Compound, Theory, Remark, Result
NbSe2 (0001) on top of Cu2SnTe3 (010), r2SCAN+rVV10, -, work of separation 0.336 J/m2; closest atomic contact across the interface 2.55 Å; contact potential difference Φ(film) − Φ(substrate) 1.25 eV
MgB2 (0001) on top of ZrTe5 (010), r2SCAN+rVV10, -, work of separation 0.81 J/m2; closest atomic contact across the interface 2.71 Å; contact potential difference Φ(film) − Φ(substrate) -0.10 eV
KI (110) on top of rhombohedral GeTe (11-20), r2SCAN+rVV10, -, work of separation 0.23 J/m2; closest atomic contact across the interface 3.16 Å; interface dipole -0.62 eV
ErAs (100) on top of TaO2 (110), r2SCAN+rVV10, -, work of separation 1.28 J/m2; closest atomic contact across the interface 2.23 Å; contact potential difference Φ(film) − Φ(substrate) 0.45 eV
TiSi (110) on top of CdZnTe2 (112) [zincblende (110)], r2SCAN+rVV10, this method failed a lab check: work of separation, work of separation 0.91 J/m2
KLaO2 (10-14) on top of SrAl4O7 (110), r2SCAN+rVV10, -, work of separation 1.76 J/m2; closest atomic contact across the interface 1.75 Å; interface dipole -1.27 eV
Si2CN4 (100) on top of MgNb2O6 (010), r2SCAN+rVV10, -, work of separation 1.79 J/m2; closest atomic contact across the interface 1.64 Å; interface dipole 0.586 eV
Fm-3m Al(111) on P-3m1 SnSe2(0001), r2SCAN+rVV10, this method failed a lab check: work of separation, work of separation 1.16 J/m2